{"compound": "SrMg11Pt", "space_group": "P-1", "system": "neutral antisite platinum on the magnesium sublattice (next to 8 Mg and 2 Pt), 26-atom cell", "method": "TM", "density of states N(E) averaged over approximately EF ± 0.4 eV [states/eV per atom]": 0.499}
{"compound": "SrZnBi2", "space_group": "I4/mmm", "system": "neutral C interstitial, 32-atom cell", "method": "PBEsol", "remark": "doubtful: it relaxed to a cell whose proportions differ from the given one's by over 8%", "density of states N(E) averaged over approximately EF ± 0.4 eV [states/eV per atom]": 0.305}